DFT results

Q: What does revTPSS give for chalcopyrite-type zinc germanium phosphide?
A: The elastic constant C33 is 124 GPa, the elastic constant C44 is 63.4 GPa and the elastic constant C66 is 62.4 GPa.

Task: estimate the r²SCAN result for Sr2PtZn7 (P-4m2).
Answer: resistivity times mean free path along worst axis 22.3 ×10⁻¹⁶ Ω m²